Computed values

crystal & space group & theory & remark & result \\
\hline
AlV2O4 & R-3m, no. 166 & r²SCAN & - & cell volume V (hexagonal axes) 840.0 Å³; number of atoms in the cell 84; volume per atom 10.00 Å³ \\
B2NP & P-6m2, no. 187 & LDA & - & cell volume V 51.83 Å³; number of atoms in the cell 4; volume per atom 12.96 Å³ \\
Cu2MoRu & P4/mmm, no. 123 & GGA-PBE & - & cell volume V (4 atoms) 53.91 Å³ \\
Mg3BN3 & P4/mmm, no. 123 & vdW-DF-cx & - & cell volume V 75.15 Å³; number of atoms in the cell 7 \\
Rb2InBr5 & P4/mmm, no. 123 & PBEsol+D3 & - & cell volume V 295.2 Å³; number of formula units Z 1 \\
Mo2Pt & C2/m & r²SCAN & - & cell volume V 184.2 Å³; number of atoms in the cell 12 \\
C4H12I3O2S2Tl & C2/c & r2SCAN+rVV10 & - & cell volume V 1564 Å³; number of atoms in the cell 96; volume per atom 16.29 Å³ \\
Ba5Sb2OSe & P4/mmm, no. 123 & MACE-MPA-0 (machine-learned potential) & - & cell volume V 342.5 Å³; number of atoms in the cell 9 \\
PrMnSb & Pnma, no. 62 & GGA-PBE & - & cell volume V 290.9 Å³; number of formula units Z 4 \\
Ga3AlN2P2 & Cmm2, no. 35 & GGA-PBEsol & - & cell volume V 243.6 Å³; number of formula units Z 2 \\
PtGa4 & Ccce, no. 68 & PET-OMat-S (machine-learned potential) & doubtful: it relaxed to a cell whose proportions differ from the given one's by over 8% & cell volume V 384.2 Å³; number of formula units Z 4 \\
Cu4HgO5 & I4/m & r²SCAN & - & cell volume V 210.0 Å³; number of formula units Z 2 \\
CoNiSi4 & R-3m, no. 166 & GGA-PBEsol & - & cell volume V (hexagonal axes) 229.2 Å³; number of formula units Z 3 \\
La5Cu2 & C2/c, no. 15 & r²SCAN & - & cell volume V 855.1 Å³; number of atoms in the cell 28 \\
Sc4RuAg3 & P4/mmm & GGA-PBEsol & - & cell volume V (8 atoms) 147.4 Å³ \\
BaAl2Ga2O7 & P6_3/m, no. 176 & HSE06 & - & cell volume V 292.9 Å³; number of formula units Z 2; volume per atom 12.20 Å³ \\
Ca2Fe2Sn2C & C2/m, no. 12 & GGA-PBEsol & - & cell volume V (14 atoms) 264.5 Å³ \\
RaPtSb & P-6m2, no. 187 & GGA-PBEsol & - & cell volume V 90.81 Å³; number of atoms in the cell 3 \\
BaSr3Ag4Se6 & Cm, no. 8 & r²SCAN & - & cell volume V 743.6 Å³; number of formula units Z 2; volume per atom 26.56 Å³ \\
Nb3VN4 & P-6m2, no. 187 & AM05 & - & cell volume V 79.30 Å³; number of formula units Z 1 \\
YNi5Zn7 & Imm2 & r²SCAN & - & cell volume V 349.2 Å³; number of formula units Z 2 \\
MgHf2Au3 & P4/mmm & HSE06 & - & cell volume V 113.6 Å³; number of formula units Z 1 \\
mu-Ta7Co6 & - & r²SCAN & - & cell volume V (hexagonal axes, Z = 3) 549.2 Å³ \\
NiF3 & P2/m & r2SCAN+U+rVV10 & - & cell volume V 105.5 Å³; number of atoms in the cell 8 \\